Simulation summary

Sr3RhZn2 (space group Pnma); DFT (r2SCAN); energy above the ground-state hull: 3 meV per atom; cohesive energy E$_{c}$: 2.61 eV per atom; density of states at the Fermi level: 0.57 per eV per atom; unrenormalized Sommerfeld coefficient γ$_{0}$: 8.10 mJ/(mol K²); D$_{calc}$: 4.56 g cm⁻³
Ti2Ge (space group I4/mcm); DFT (r2SCAN); energy above the ground-state hull: 60 meV per atom; cohesive energy E$_{c}$: 5.03 eV per atom; density of states at the Fermi level: 0.43 per eV per atom; unrenormalized Sommerfeld coefficient γ$_{0}$: 3.06 mJ/(mol K²); D$_{calc}$: 5.77 g cm⁻³
Co$_{4}$Cu$_{3}$Ni (space group Immm); PBEsol+DMFT; Sommerfeld constant: 227.44 mJ/(mol K²)
LiScPdAl (space group F-43m); DFT (r2SCAN); energy above the ground-state hull: 0.0 meV per atom; cohesive energy E$_{c}$: 4.00 eV per atom; density of states at the Fermi level: 0.74 per eV per atom; unrenormalized Sommerfeld coefficient γ$_{0}$: 6.96 mJ/(mol K²); D$_{calc}$: 4.81 g cm⁻³